Computed values

## TaW7 (space group R-3m, #166)
DFT (r2SCAN) results
5d-projected electron count per Ta site in the occupied bands: 4.0
Ta 5d-band center vs. EF (occupied states): -2.72 eV
5d-projected electron count per W site in the occupied bands: 4.9
W 5d-band center vs. EF (occupied states): -3.00 eV

## Ti5W (space group P6/mmm, #191)
RPA@r2SCAN results
formation energy from the elements: 0.1 eV atom⁻¹

## Cs2Lu2Sb2S (space group I4/mmm, #139)
r2SCAN+rVV10 results
EFG tensor eigenvalue Vzz for Cs: -3.67 ×10²¹ V/m²
asymmetry parameter η of the Cs EFG tensor: 0.00
size of the Cs NMR quadrupolar coupling CQ: 0.304 MHz
Cs NQR frequency ν_NQR (highest line): 0.065 MHz
EFG tensor eigenvalue Vzz for Lu: 16.7 ×10²¹ V/m²
asymmetry parameter η of the Lu EFG tensor: 0.97

## B1 SrTe
DFT (r2SCAN) results
volume: 38 Å³/atom

## BaSn2F6 (space group C2/c), holes
HSE06+SOC results
thermoelectric power (TEP) at 900 K with doping of 1e+18 per cubic centimetre: 784 uV/K
thermoelectric power (TEP) at 900 K with doping of 1e+19 per cubic centimetre: 586 uV/K
thermoelectric power (TEP) at 900 K with doping of 1e+20 per cubic centimetre: 387 uV/K
thermoelectric power (TEP) at 900 K with doping of 1e+21 per cubic centimetre: 190 uV/K

## Cs2BeVS4 (space group Fddd, #70)
r2SCAN+rVV10 results
DOS at the Fermi level: 0.36 per eV per atom

## monolayer MoSSe (S side down) on Zn(10-10)
r2SCAN+rVV10 with HSE06 band edges results
remark: this method failed a lab check: a barrier's change between two contacts, against spectra
electron Schottky barrier: 0.342 eV
hole Schottky barrier: 1.61 eV

## Pd4PtAgAu2 (space group P4/mmm, #123)
DFT (r2SCAN) results
volume: 16 Å³/atom

## CrCl2 (space group Pnnm, #58)
hybrid DFT (HSE06) results
ion-clamped dielectric constant: 3.28
real part of the refractive index: 1.81
n_max − n_min: 0.128
sub-gap reflectivity R: 0.083
electronic polarizability: 7.27 Å³ per formula unit

## MgAuCuSn (space group F-43m, #216), lattice parameters set to MgNiCuSn values
HSE03 results
min. optical phonon freq. at Γ (imag. as negative): 115.3 cm⁻¹

## vuorelainenite (MnV2O4)
r2SCAN+D4 results
bulk elastic modulus: 180 GPa

## spinel MgAl2S4, T = 600 K
DFT (r2SCAN) results
cubic force at classical thermal amplitudes (% of harmonic): 22
% of heat-carrying phonon scattering from 4ph processes: 9
coherences' conductivity κC as a percentage of total lattice thermal conductivity: 13

## Cd2MnS3 (space group P63mc, #186), lattice parameters set to Cd2ZnS3 values
SCAN+rVV10 results
highest spin moment of any atom: 4.433 μ_B

## CsLiLaCl5 (space group C2/c)
r2SCAN+rVV10 shifted to the HSE06 gap results
absorption threshold for vertical transitions at α = 1 μm⁻¹: 6.33 eV
calculated excess of the optical onset over the energy gap: 0.04 eV
absorption threshold for vertical transitions at α = 10 μm⁻¹: 6.47 eV
direct contribution to the absorption coefficient at 589 nm: 0.00 per μm
ideal PCE at 0.5 μm absorber thickness (direct transitions only): 0.0 %

## Sc3MnZn2 (space group P4/mmm, #123)
DFT (r2SCAN) results
volume: 19 Å³/atom

## non-crystalline 43.1ZnO–31.8SnO2–22.6ZrO2–2.6In2O3 (mol%)
r2SCAN+rVV10 results
remark: a learned potential made the glass
harmonic cV at 100 K: 0.186 J g⁻¹ K⁻¹
harmonic cV at 150 K: 0.276 J g⁻¹ K⁻¹
harmonic cV at 200 K: 0.345 J g⁻¹ K⁻¹
harmonic cV at 250 K: 0.395 J g⁻¹ K⁻¹
harmonic cV at 300 K: 0.431 J g⁻¹ K⁻¹
harmonic cV at 400 K: 0.476 J g⁻¹ K⁻¹

## Hf3Cu4Ge2 (space group P-62m, #189)
DFT (r2SCAN) results
electron-phonon resistivity at 300 K: 61 μΩ·cm

## Ba6RhP2Cl3 (space group C2/m, #12)
r2SCAN+rVV10 shifted to the HSE06 gap results
n(0): 2.58
ion-clamped dielectric constant: 6.66
refractive index at 589 nm: 3.60
long-wavelength refractive-index anisotropy: 0.105
optical anisotropy Δn (589 nm): 0.586
absorption threshold for vertical transitions at α = 1 μm⁻¹: 2.05 eV

## Cs2AcNp3O12 (space group C2/m, #12)
r2SCAN+U results
largest local spin moment inside an integration sphere: 0.92 μ_B
splitting between spin-up and spin-down bands averaged over the top 1 eV of filled states: 0.013 eV
splitting between spin-up and spin-down bands averaged over the bottom 1 eV of empty states: 0.013 eV

## Ba2PdAu2 (space group C2/m, #12)
DFT (r2SCAN) results
interband contribution to ε2 at 3 eV: 7.5
interband contribution to ε2 at 5 eV: 4.5

## La2Pt2SbP (space group P3m1, #156)
DFT-PBEsol results
remark: without LO-TO splitting
highest phonon wavenumber at q = 0 (without LO–TO splitting): 222 cm⁻¹

## Cu2AlBSe4 (space group I-4, #82), uniaxial [001] strain of -3%
DFT (r2SCAN) results
min. optical phonon freq. at Γ (imag. as negative): 65.28 cm⁻¹

## BaNiAu11 (space group C2/m, #12)
DFT (r2SCAN) results
shortest Ni–Au distance: 2.70 Å
nearest-neighbour spacing d(Au–Au): 2.75 Å
shortest Ba–Au distance: 3.30 Å

## Tl3Mn2Cl2F5 (space group I4/mmm, #139)
r2SCAN+U+rVV10 shifted to the HSE06 gap results
n(0): 1.95
ion-clamped dielectric constant: 3.80
refractive index at 589 nm: 2.00
long-wavelength refractive-index anisotropy: 0.040
optical anisotropy Δn (589 nm): 0.049
νd: 24

## Ta5Ge3 (space group I4/mcm)
DFT (r2SCAN) results
optical absorption per unit volume of a small spherical particle in water between 400 and 700 nm: 14 μm²/μm³
optical absorption per unit volume of a small spherical particle in water between 700 and 1350 nm: 5.4 μm²/μm³

## NbCr2 (space group Fd-3m, #227), lattice parameters set to VCr2 values
MACE-MPA-0 (machine-learned potential) results
min. optical phonon freq. at Γ (imag. as negative): 183.9 cm⁻¹

## CaLaCuAl7 (space group P4mm)
DFT (r2SCAN) results
volume: 20 Å³/atom

## CaGa2Te4 (space group Cccm, #66), T = 600 K
r2SCAN+rVV10 results
median group velocity of heat-carrying phonons along the direction of highest thermal conductivity: 1.4 km s⁻¹
median lifetime of phonons carrying heat along the best-conducting direction: 4.7 ps

## I41/amd TbPO4(100) on P63/mmc GaS(0001)
r2SCAN+rVV10 results
work of separation (WoS): 0.363 J m⁻²
shortest interfacial contact distance: 2.96 Å
interface dipole: 0.189 eV

## RbAgCl4 (space group C2/c, #15)
PBEsol, with the gap widened to HSE06's results
optical dielectric constant ε∞ with the gap opened to match HSE06: 3.8
static relative permittivity εr with the bandgap opened to match HSE06: 7.1

## Cr2CoGa (space group F-43m, #216)
DFT (r2SCAN) results
largest site-resolved magnetic moment: 2.90 μ_B
saturation magnetization: 0.03 T
modulus of the electron spin polarization P(EF): 76 %
energetic preference for ferromagnetism over the lowest-lying alternative ordering: -294 meV per magnetic atom
lab value: Cr2CoGa (phase not stated): saturation magnetisation = 0.0528 T (possibly incomplete atomic order)

## YMg3Cu3 (space group P63/m)
DFT (r2SCAN) results
real part of the relative permittivity at 633 nm: -16
imaginary part of the dielectric function at 633 nm: 17